Simulation summary

K<sub>2</sub>HN (space group R3m, No. 160) by PBE → unit cell volume (hexagonal axes) 258.9 Å³, number of formula units Z 3
ScGe2F7 (space group C2) by r²SCAN+D4 → unit cell volume 299.6 Å³, number of formula units Z 2
ZrHfN<sub>2</sub> (space group Pmma, No. 51) by PBE → unit cell volume 96.12 Å³, number of formula units Z 2, volume per atom 12.01 Å³
Al<sub>2</sub>AgBr<sub>8</sub> (space group C2/m, No. 12) by r²SCAN+rVV10 → unit cell volume (Z = 2) 691.9 Å³
MoSi (space group P4/nmm, No. 129) by rSCAN → unit cell volume 55.81 Å³, number of formula units Z 2
Nb<sub>5</sub>S<sub>2</sub> (space group I4/mmm, No. 139) by r2SCAN → unit cell volume (14 atoms) 245.6 Å³
ZnMgS<sub>2</sub> (space group P-4m2, No. 115) by SevenNet-0 (machine-learned potential) → unit cell volume 86.72 Å³, number of formula units Z 1
Ga<sub>2</sub>Ag<sub>2</sub>PtPd<sub>3</sub> (space group I4mm, No. 107) by SevenNet-l3i5 (machine-learned potential) → unit cell volume (Z = 2) 254.6 Å³, volume per atom 15.91 Å³
Al<sub>4</sub>Ga<sub>2</sub>Si<sub>5</sub>P<sub>5</sub> (space group P-4m2, No. 115) by r2SCAN → unit cell volume 329.0 Å³, number of atoms in the cell 16
manganese monoxide (space group R3m, No. 160) by PBEsol (remark: not the ground state) → unit cell volume (hexagonal axes) 239.3 Å³, number of atoms in the cell 18, volume per atom 13.29 Å³
potassium hexafluoroantimonate(V) (space group R-3, No. 148) by SevenNet-l3i5 (machine-learned potential) → unit cell volume (hexagonal axes, 24 atoms) 396.8 Å³, volume per atom 16.53 Å³
Mg2Ga2TeSeBr4 (space group R3m) by r²SCAN+rVV10 → unit cell volume (hexagonal axes, 30 atoms) 810.3 Å³